Calculations on MgFe2Y3 [P4/mmm] with r²SCAN (remark: doubtful: it relaxed to a cell whose proportions differ from the given one's by over 8%) yield a bulk elastic modulus of 51 GPa.